| Compound | Symmetry | System | Theory | Remark | Result |
|---|---|---|---|---|---|
| MgPb4Se4S | Immm | - | PBEsol | - | hole mass (harmonic mean over directions) 0.188 m_e; shear modulus (Hill average) 29.55 GPa; Young's modulus (Hill average) 75.28 GPa; highest zone-centre vibration of the computed cell 238.0 cm⁻¹; Poisson's ratio (Hill average) 0.274; longitudinal speed of sound in a polycrystal 3.548 km/s |
| La2Cu3InGa4 | P-4m2 | - | r2SCAN | - | volume 19.4 Å³ per atom |
| In2SSe2 | Imm2 | - | r2SCAN | - | lowest optical phonon at the zone centre (negative if imaginary) 55.61 cm⁻¹ |
| C10H4Ba2O9 | C2/c | - | r2SCAN+rVV10 | - | mean Bader charge (Ba) 1.70 e; mean Bader charge (H) 0.36 e; mean Bader charge (C) 0.69 e; mean Bader charge (O) -1.30 e |
| MnCo3Si4 | R3 | - | HSE06 | - | sizes of the largest moments within atomic spheres (Co) 1.09 μB; sizes of the largest moments within atomic spheres (Mn) 0.78 μB |
| Ca3Ru | P-3m1 | - | r2SCAN | - | energy of formation 0.04 eV per atom |
| Ca2Au3Ga4Ge | P-4m2 | - | r2SCAN | - | field gradient Vzz (Ca) 1.47 ×10²¹ V/m²; field gradient's asymmetry (Ca) 0.39; quadrupole coupling size (Ca) 1.45 MHz; highest NQR line (Ca) 0.307 MHz; field gradient Vzz (Ge) -9.95 ×10²¹ V/m²; field gradient's asymmetry (Ge) 0.00 |
| Pd6Ag2P | Fm-3m | - | r2SCAN | - | wavelength (dip in reflectance) 500 nm; reflectance (dip in reflectance) 40 % |
| Pd4Pt4Te | I4/mmm | - | r2SCAN | - | shear modulus 47.2 GPa; Young's modulus 131 GPa; Poisson ratio 0.39; density 15.7 g/cm³; hydrostatic bulk modulus 203 GPa; universal anisotropy index 0.94 |
| TiSb2 | Pnma | - | r2SCAN | - | interband ε2 (0.5 eV) 39; interband ε2 (0.75 eV) 27; interband ε2 (1 eV) 29; interband ε2 (1.25 eV) 31; interband ε2 (1.5 eV) 29; interband ε2 (2 eV) 31 |
| NaMnHfS4 | Cm | - | r2SCAN | - | mean Bader basin volume (Na) 10.0 Å³; mean Bader basin volume (Mn) 10.2 Å³; mean Bader basin volume (Hf) 12.0 Å³; mean Bader basin volume (S) 29.7 Å³ |
| ZnIn2SnP4 | I-42m | electron self-trapping | r2SCAN | no self-trapped carrier was found | trapping energy 0.00 eV |